Simulation summary

- alpha-Al2O3, Cl_O–Ge_Al: HSE06 (0/2+) charge transition level above the VBM 4.71 eV, (0/2+) charge transition level below the CBM 3.40 eV, (-/0) charge transition level above the VBM 7.00 eV, (-/0) charge transition level below the CBM 1.11 eV, (2-/-) charge transition level above the VBM 7.55 eV, (2-/-) charge transition level below the CBM 0.55 eV
- Sc6C2I11 [P-1]: r2SCAN+rVV10 magnetization M 0.0 Bohr magnetons per atom
- Y2SiSe [R-3m]: r2SCAN average volume per atom 25 Å³/atom
- WMo2S6 [Cm], atomically thin sheet, 4L: rVV10 (remark: doubtful) surface ionization potential (IP) 5.5 eV
- BeGeAs2 [I-42d], (111) surface: r2SCAN+rVV10 (remark: may be polar) surface energy per unit area 1.2 J/m^2
- MgAg2GeSSe3 [Cm]: MACE-MPA-0 (machine-learned potential) E_form -0.5 eV per atom
- C4H20Cl4CoN2O4 [P-1]: r2SCAN+U+rVV10 rate of change of the band gap with pressure 0.6 meV/GPa, calculated volume deformation potential of the band gap a_V -0.01 eV, calculated direct-gap volume deformation potential a_V 0.28 eV, volume dependence of the magnetic moment, ∂ln m/∂ln V -0.01, B 17.9 GPa
- BaCaRu2Ge2 [P4mm]: r2SCAN resistivity–mean free path product along the worst axis 40.8 ×10⁻¹⁶ Ω m²
- Ag3FeF8(100) surface [P1], top layer Ag, then 4 F, from the bulk band edges: HSE06 surface ionization potential (IP) 8.0 eV
- Sc2Se3 [Immm]: r2SCAN mean Bader atomic volume of scandium 10.7 Å³, mean Bader atomic volume of selenium 33.7 Å³
- Ag25Ge2 [I4/mmm], middle pair: PBEsol (remark: doubtful) mean density of states in a window of roughly ±0.4 eV centred on E_F 0.262 states/eV per atom, pairwise interaction energy ΔE_int (positive = repulsive) 0.031 eV
- Cu0.492Al0.508 [Fm-3m], random-alloy phase: r2SCAN E_form -0.1 eV per atom
- LuV0.5Co0.5O3 [Pnma], random-alloy phase: HSE06 calculated band gap 2.0 eV
- Rh(001) on Ni2B(112) (CuAl2 structure): r2SCAN+rVV10 separation work 4.67 J/m^2, work of adhesion W_ad (at most 2γ_metal) 4.67 J/m^2, wetting angle θ 59 degrees, equilibrium interfacial distance d_0 1.37 Å
- V6WCr2 [P-1]: r2SCAN E_form 0.0 eV per atom
- Na2Ga2Se3Te [C2], with the lattice vectors of Ag2Ga2Se3Te: optB88-vdW calculated band gap 1.9 eV
- Rb3K2IO6 [C2/m]: r2SCAN V_zz at the K nucleus 5.30 ×10²¹ V/m², EFG asymmetry parameter η at the K site 0.08, K quadrupolar coupling constant C_Q (absolute value) 7.73 MHz, highest nuclear quadrupole resonance frequency of potassium 3.87 MHz, V_zz at the I nucleus -0.37 ×10²¹ V/m², EFG asymmetry parameter η at the I site 0.56
- AgSCO3F3 [R-3]: PBEsol+D3(BJ) calculated band gap 2.7 eV
- RbTlF4 [Pbcm]: r2SCAN average Rb Bader charge 0.92 e, average Tl Bader charge 1.93 e, average F Bader charge -0.71 e
- OsTlOCl4 [C2/m]: r2SCAN+rVV10 calculated band gap 0.0 eV
- BaAuO2 [C2/m]: r2SCAN crystal density 8.42 g/cm3, energy above the lowest-energy combination of other phases 54 meV per atom, energy of cohesion 4.42 eV per atom
- MoRh2Pt [Amm2]: r2SCAN elastic stiffness constant C11 492 GPa, elastic stiffness constant C12 213 GPa, elastic stiffness constant C13 204 GPa, elastic stiffness constant C22 454 GPa, elastic stiffness constant C23 200 GPa, elastic stiffness constant C33 456 GPa
- ScCu3(101) surface [I4/mmm]: r2SCAN surface energy per unit area 1.6 J/m^2
- RbBiVI6 [P312]: r2SCAN+U+rVV10 shifted to the HSE06 gap n(0) 2.16, optical dielectric constant 4.67, index of refraction n for 589 nm light 2.30, Δn(λ → ∞) 0.089, double refraction for 589 nm light 0.124, V-number 9.9